Computed values

DFT-LDA predicts that alpha-NiS [P63/mmc] (remark: doubtful) has a mean carrier speed at the Fermi energy of 3.522 10⁵ m/s.
vdW-DF gives L12 Pd3Pb a mean carrier speed at the Fermi energy of 2.411 10⁵ m/s.
LAK gives YAg2Sn [Fm-3m, No. 225] (constrained to the YPd2Sn lattice) (remark: doubtful) a mean carrier speed at the Fermi energy of 8.862 10⁵ m/s.
PW91 predicts that hcp Mg has a mean carrier speed at the Fermi energy of 10.40 10⁵ m/s, a ħω_p (directional average) of 7.701 eV, a free-carrier plasma energy in the ab plane of 7.446 eV, a c-axis Drude plasma frequency of 8.188 eV, a (ρλ)_avg over directions of 9.623 10⁻¹⁶ Ω m² and a (ρλ)_ab of 10.05 10⁻¹⁶ Ω m².
DFT-LDA gives α-Zr [P6_3/mmc, No. 194] (remark: doubtful) a mean carrier speed at the Fermi energy of 2.910 10⁵ m/s.
GGA-PBE predicts that AgCuPt [F-43m] (remark: doubtful) has a mean carrier speed at the Fermi energy of 4.072 10⁵ m/s.
GGA-PBEsol predicts that TiRu [Pm-3m, No. 221] (constrained to the ZrRu lattice) (remark: doubtful) has a mean carrier speed at the Fermi energy of 5.211 10⁵ m/s.
GGA-PBEsol gives ZrOs [Pm-3m, No. 221] (remark: doubtful) a mean carrier speed at the Fermi energy of 7.247 10⁵ m/s.